Simulation summary

Compound; Space group; Theory; Result
dimolybdenum carbide; P3̄m1, No. 164; LAK; "unit-cell volume 38.60 Å³; number of atoms in the cell 3"
Mo₅TaW₂; I4/mmm, No. 139; PET-OMat-S (machine-learned potential); unit cell volume (16 atoms) 258.3 Å³
pyrochlore samarium zirconate; -; r²SCAN; "unit-cell volume 1198 Å³; number of formula units Z 8; volume per atom 13.61 Å³"
CoN₃Th₂; Immm, No. 71; GGA-PBEsol; "unit cell volume 164.1 Å³; number of formula units Z 2"
Ag₂Pd₂Y₃; Cmmm, No. 65; r²SCAN; "cell volume V 311.9 Å³; number of formula units Z 2"
AlAsInP; P3m1, No. 156; r²SCAN; "volume of the conventional unit cell 96.82 Å³; number of formula units Z 1; volume per atom 24.20 Å³"
At₂Cs₂KNaO; Immm, No. 71; r2SCAN+rVV10; "unit cell volume 538.9 Å³; number of atoms in the cell 14"
CdHg₅Se₂Te₄; C2, No. 5; PET-MAD-S 1.6+D3(BJ) (machine-learned potential); "unit cell volume 787.7 Å³; number of formula units Z 2"
half-Heusler NbRuSb; F-43m; LDA; "volume of the conventional unit cell 225.6 Å³; number of atoms in the cell 12"
AsGa₈P₇; Fmm2, No. 42; r²SCAN; "unit cell volume 1313 Å³; number of formula units Z 4"
Rh; Fm-3m; GGA-PBE; "conventional cell volume 56.33 Å³; number of atoms in the cell 4"
CoNiRuSi₆; I4mm, No. 107; BLYP; "conventional cell volume 264.7 Å³; number of formula units Z 2"
AlCd₂CuTe₄; I4̄2m, No. 121; r2SCAN+rVV10; "unit-cell volume 489.8 Å³; number of atoms in the cell 16"
zinc-blende AlP; F-43m; rSCAN; volume of the conventional unit cell (Z = 4) 163.8 Å³
TaNiAs; Pnma; GGA-PBE; "volume of the unit cell 172.0 Å³; number of atoms in the cell 12"
InNaTe₂; I4/mcm, No. 140; RPBE; unit cell volume (Z = 4) 549.0 Å³